orthorhombic NiPd2B (space group Pmma) / DFT-r2SCAN / nearest neighbours (Ni–B) 2.10 Å / nearest neighbours (Pd–B) 2.10 Å
triclinic AgCrTiS4 (space group P1) / DFT-r2SCAN / nearest neighbours (Ti–S) 2.34 Å / nearest neighbours (Ag–S) 2.38 Å / nearest neighbours (Cr–S) 2.38 Å
hexagonal YScCSe (space group P63mc) / DFT-r2SCAN / nearest neighbours (Sc–C) 2.43 Å / nearest neighbours (Y–C) 2.49 Å / nearest neighbours (Sc–Se) 2.78 Å
ZrRh6Al5 (space group Cmmm) / DFT-r2SCAN / nearest neighbours (Rh–Al) 2.57 Å / nearest neighbours (Zr–Rh) 2.68 Å
Ni5Zn2 (space group Cccm) / DFT-r2SCAN / nearest neighbours (Ni–Ni) 2.38 Å / nearest neighbours (Ni–Zn) 2.47 Å
tetragonal ordered Hg0.5Cd0.5Te (space group P-4m2) / r2SCAN+rVV10 / nearest neighbours (Cd–Te) 2.82 Å / nearest neighbours (Hg–Te) 2.83 Å
ZrNb4 (space group C2/m) / DFT-r2SCAN / nearest neighbours (Nb–Nb) 2.83 Å / nearest neighbours (Zr–Nb) 2.94 Å
Cs6ICl5 (space group C2/m) / r2SCAN+rVV10 / nearest neighbours (Cs–Cl) 3.36 Å / nearest neighbours (Cs–I) 3.71 Å
orthorhombic Sc3CoCu2 (space group Cmmm) / DFT-r2SCAN / nearest neighbours (Sc–Co) 2.72 Å / nearest neighbours (Sc–Cu) 2.75 Å
pyrite-type zinc diselenide / DFT-r2SCAN / nearest neighbours (Se–Se) 2.37 Å / nearest neighbours (Zn–Se) 2.65 Å
orthorhombic CaPd5B2 (space group Immm) / DFT-r2SCAN / nearest neighbours (Pd–B) 2.09 Å / nearest neighbours (Ca–Pd) 3.03 Å
hexagonal FeRu6P4 (space group P-6m2) / DFT-r2SCAN / nearest neighbours (Ru–P) 2.27 Å / nearest neighbours (Fe–P) 2.87 Å
rhombohedral Ta2Cr3Co (space group R-3m) / DFT-r2SCAN / nearest neighbours (Cr–Cr) 2.40 Å / nearest neighbours (Cr–Co) 2.45 Å / nearest neighbours (Ta–Co) 2.82 Å
orthorhombic Na2MnTe2 (space group Ibam) / r2SCAN+rVV10 / nearest neighbours (Mn–Te) 2.71 Å / nearest neighbours (Na–Te) 3.14 Å
tetragonal Ti2CuIn (space group I4/mmm) / DFT-r2SCAN / nearest neighbours (Cu–In) 2.67 Å / nearest neighbours (Ti–Cu) 2.73 Å / nearest neighbours (Ti–Ti) 2.88 Å
C11H9F3RuS (space group P-1) / r2SCAN+rVV10 / nearest neighbours (C–H) 1.08 Å / nearest neighbours (C–F) 1.34 Å / nearest neighbours (C–C) 1.42 Å / nearest neighbours (C–S) 1.75 Å / nearest neighbours (Ru–C) 2.15 Å
TaMo2 (space group I4/mmm) / DFT-r2SCAN / nearest neighbours (Mo–Mo) 2.72 Å / nearest neighbours (Ta–Mo) 2.79 Å
hexagonal ZnTe (zinc telluride) (space group P63mc) / r2SCAN+rVV10 / nearest neighbours (Zn–Te) 2.63 Å
monoclinic Ce3Ni2Si4 (space group C2/m) / DFT-r2SCAN / nearest neighbours (Ni–Si) 2.26 Å / nearest neighbours (Ce–Si) 3.06 Å / nearest neighbours (Ce–Ni) 3.07 Å
orthorhombic Ba3AgAu (space group Pnma) / DFT-r2SCAN / nearest neighbours (Ba–Au) 3.29 Å / nearest neighbours (Ba–Ag) 3.51 Å
orthorhombic Co5In6 (space group Immm) / DFT-r2SCAN / nearest neighbours (Co–In) 2.67 Å
tetragonal Pb2OF2 (space group P42/nmc) / DFT-r2SCAN / nearest neighbours (Pb–O) 2.23 Å / nearest neighbours (Pb–F) 2.53 Å
tetragonal Ca3Zn(SeO3)4 (space group I41/a) / DFT-r2SCAN / nearest neighbours (Se–O) 1.69 Å / nearest neighbours (Zn–O) 1.96 Å / nearest neighbours (Ca–O) 2.32 Å
monoclinic Mg2Ag8Sn (space group C2/m) / DFT-r2SCAN / nearest neighbours (Mg–Ag) 2.83 Å / nearest neighbours (Ag–Ag) 2.84 Å / nearest neighbours (Ag–Sn) 2.92 Å